{"compound": "GaInO4Zn", "space_group": "#10", "system": "substitutional Hf on the In site adjacent to substitutional F on the O site, an ordered alloy", "method": "DFT-HSE06", "remark": "shallow levels aren't counted", "equilibrium charge state over the whole gap [e]": 2}
{"compound": "zinc-blende InP", "space_group": "#216", "system": "substitutional Se on the P site adjacent to substitutional Se on the P site", "method": "DFT-HSE06", "remark": "shallow levels aren't counted", "equilibrium charge state over the whole gap [e]": 2}